| Compound | Space group | Case | Functional | Result |
|---|---|---|---|---|
| NaCd2SbTe | P-3m1 | temperature: 600 | self-consistent phonons (a learned potential corrected by r2SCAN, on DFT's structure as the potential relaxed it when warm) | SCPH lowest static phonon frequency of the superlattice at 600 K with an interatomic potential corrected to the r2SCAN level 12 cm-1; lowest cell-doubling ω_static (SCPH, 600 K, r2SCAN-corrected MLP) 12 cm-1; static-limit frequency of the softest q = 0 optical phonon at 600 K from SCPH with a machine-learned force field corrected to r²SCAN 21 cm-1; anharmonicity score σ^A at 600 K from SCPH using an r2SCAN-corrected MLIP 0.46; F_vib(600 K, SCPH, r2SCAN-corrected MLIP) -252.6 meV atom⁻¹; vibrational entropy at 600 K from SCPH with an r2SCAN-corrected machine-learning potential 326.0 J/(mol K) |
| hexagonal BiKCs₂ | P6₃/mmc | temperature: 600 | self-consistent phonons (a learned potential corrected by r2SCAN+rVV10, on DFT's structure as the potential relaxed it when warm) | SCPH lowest static phonon frequency of the superlattice at 600 K with an interatomic potential corrected to the r2SCAN level 14 cm-1; lowest cell-doubling ω_static (SCPH, 600 K, r2SCAN-corrected MLP) 14 cm-1; static-limit frequency of the softest q = 0 optical phonon at 600 K from SCPH with a machine-learned force field corrected to r²SCAN 23 cm-1; lattice anharmonicity σ at 600 K calculated by SCPH with an r2SCAN+rVV10-corrected machine-learning force field 0.85; F_vib(600 K, SCPH, r2SCAN-corrected MLIP) -324.1 meV atom⁻¹; vibrational entropy at 600 K from SCPH with an r2SCAN-corrected machine-learning potential 308.4 J/(mol K) |
| K3Sb | P63/mmc | temperature: 600 | self-consistent phonons (a learned potential corrected by r2SCAN+rVV10, on DFT's structure as the potential relaxed it when warm) | SCPH lowest static phonon frequency of the superlattice at 600 K with an interatomic potential corrected to the r2SCAN level 15 cm-1; lowest cell-doubling ω_static (SCPH, 600 K, r2SCAN-corrected MLP) 22 cm-1; static-limit frequency of the softest q = 0 optical phonon at 600 K from SCPH with a machine-learned force field corrected to r²SCAN 35 cm-1; lattice anharmonicity σ at 600 K calculated by SCPH with an r2SCAN+rVV10-corrected machine-learning force field 0.43; F_vib(600 K, SCPH, r2SCAN-corrected MLIP) -259.2 meV atom⁻¹; vibrational entropy at 600 K from SCPH with an r2SCAN-corrected machine-learning potential 266.0 J/(mol K) |
| rhombohedral AgTlSb₂Te₄ | R-3m | temperature: 600 | self-consistent phonons (a learned potential corrected by r2SCAN, on DFT's structure as the potential relaxed it when warm) | SCPH lowest static phonon frequency of the superlattice at 600 K with an interatomic potential corrected to the r2SCAN level -6 cm-1; lowest cell-doubling ω_static (SCPH, 600 K, r2SCAN-corrected MLP) -6 cm-1; static-limit frequency of the softest q = 0 optical phonon at 600 K from SCPH with a machine-learned force field corrected to r²SCAN 25 cm-1; anharmonicity score σ^A at 600 K from SCPH using an r2SCAN-corrected MLIP 0.54; F_vib(600 K, SCPH, r2SCAN-corrected MLIP) -280.1 meV atom⁻¹; vibrational entropy at 600 K from SCPH with an r2SCAN-corrected machine-learning potential 558.4 J/(mol K) |